Computed values

| Formula | Symmetry | System | Method | Result |
|---|---|---|---|---|
| Ca3Al2N4 | C2/c | Al vacancy, in the growth that favours it most | r2SCAN with HSE06 band edges | defect formation energy at mid-gap 2.60 eV |
| orthorhombic La₂O₄ | #38 | - | r2SCAN | average energy of the polar longitudinal-optic modes 58 meV |
| rhombohedral Hf₂PS | #160 | - | r2SCAN | n(Hf 5d) per atom summed over filled states 3.2; centroid of the occupied Hf 5d PDOS (EF = 0) -3.95 eV; n(P 3p) per atom summed over filled states 3.7; centroid of the occupied P 3p PDOS (EF = 0) -4.83 eV; n(S 3p) per atom summed over filled states 4.5; centroid of the occupied S 3p PDOS (EF = 0) -5.96 eV |
| monoclinic Ga₅Zn₄Ag₂ | #12 | - | r2SCAN | intraband plasma frequency 5.92 eV; root-mean-square Fermi velocity 9.08 ×10⁵ m/s; λ × ρ0 13.8 ×10⁻¹⁶ Ω m²; lowest plasma frequency ωp 4.51 eV; largest intraband plasma frequency 7.06 eV; resistivity–mean free path product along the best axis 10.4 ×10⁻¹⁶ Ω m² |